Hartree-Fock run on Ni2Rb3CsO4 (space group Amm2) (remark: another spin order may be lower) finished: total magnetic moment per formula unit = 4.0 μB
r2SCAN+rVV10 run on Li2FeSe2 (space group Ibam) finished: total magnetic moment per formula unit = 0.00 μB
DFT (r2SCAN) run on Hf6NiTe2 (space group P-62m) finished: total magnetic moment per formula unit = 0.00 μB
DFT (PBEsol) run on Cs3CuRhO5 (space group C2/m) finished: total magnetic moment per formula unit = 0.00 μB
WC run on NiAsO4 (space group I41md) finished: total magnetic moment per formula unit = 1.00 μB
DFT (r2SCAN) run on Cu3Au-type Pt3Ni (remark: other calculations of this phase find no net moment) finished: total magnetic moment per formula unit = 1.57 μB
r2SCAN+rVV10 run on SnZnS (space group P-3m1) finished: total magnetic moment per formula unit = 0.00 μB
r2SCAN+rVV10 run on Nb2CS2 (space group R-3m) finished: total magnetic moment per formula unit = 0.00 μB
DFT (r2SCAN) run on Sc2TiLaO6 (space group P-3m1) (remark: another spin order may be lower) finished: total magnetic moment per formula unit = 1.00 μB
DFT (r2SCAN) run on AlRu3Ge2 (space group Cmmm) finished: total magnetic moment per formula unit = 0.00 μB
r2SCAN+U run on NiAgY2O5 (space group P3) (remark: the magnetic order is undecided) finished: total magnetic moment per formula unit = 1.00 μB
DFT (r2SCAN) run on MnCu5O4 (space group Aea2) (remark: another spin order may be lower) finished: total magnetic moment per formula unit = 4.0 μB
DFT (r2SCAN) run on Ti4RbGeO2Te2 (space group P4/mmm) finished: total magnetic moment per formula unit = 0.00 μB
DFT (r2SCAN) run on Co4Ag (space group I4/m) (remark: another spin order may be lower) finished: total magnetic moment per formula unit = 7.30 μB
DFT (PBE) run on CrNbN2 (space group P3m1) (remark: another spin order may be lower) finished: total magnetic moment per formula unit = 1.43 μB
r2SCAN+rVV10 run on Bi2TaTi (space group P-1) finished: total magnetic moment per formula unit = 0.00 μB
DFT (r2SCAN) run on PdAs2 (space group C2/c) finished: total magnetic moment per formula unit = 0.00 μB
optB88-vdW run on ZnPdTi6 (space group Pm-3) finished: total magnetic moment per formula unit = 0.00 μB
r2SCAN+D4 run on BiLuCl6 (space group P21/m) finished: total magnetic moment per formula unit = 0.00 μB
hybrid DFT (HSE06) run on Ti4La4BaO15 (space group P3c1) finished: total magnetic moment per formula unit = 0.00 μB
DFT (r2SCAN) run on ditungsten carbide (space group Pnnm) finished: total magnetic moment per formula unit = 0.00 μB
HSEsol run on Cr2Ti2HfN5 (space group R-3m) (remark: not the ground state) finished: total magnetic moment per formula unit = 3.63 μB
DFT (r2SCAN) run on Zr4ON3 (space group Cmmm) finished: total magnetic moment per formula unit = 0.00 μB
rev-vdW-DF2 run on RuTiSr2O6 (space group I4/m) finished: total magnetic moment per formula unit = 2.02 μB
r2SCAN+rVV10 run on PdSr4 (space group Cmmm) finished: total magnetic moment per formula unit = 0.35 μB
DFT (r2SCAN) run on cubic perovskite sodium antimonate finished: total magnetic moment per formula unit = 0.00 μB
DFT (r2SCAN) run on Al3ReZr2 (space group P63/mmc) finished: total magnetic moment per formula unit = 0.00 μB
r2SCAN+rVV10 run on Li2Ca2P6O18·8H2O (space group P-1) finished: total magnetic moment per formula unit = 0.00 μB
DFT (r2SCAN) run on VRuP (space group F-43m) finished: total magnetic moment per formula unit = 0.00 μB
DFT (r2SCAN) run on CrAl7 (space group Fm-3m) finished: total magnetic moment per formula unit = 3.49 μB
DFT (r2SCAN) run on Ga5As3Te3 (space group Cm) finished: total magnetic moment per formula unit = 0.00 μB
DFT (r2SCAN) run on Co2ScB2 (space group I4/mmm) finished: total magnetic moment per formula unit = 0.00 μB